{"compound": "trigonal HgSeTeZn", "space_group": "P3m1, no. 156", "method": "LDA", "volume of the unit cell [Å³]": 326.5, "number of formula units Z": 3, "volume per atom [Å³]": 27.21}
{"compound": "CsInTe2", "space_group": "I-4m2", "method": "vdW-DF3-opt1", "volume of the unit cell (Z = 2) [Å³]": 310.0}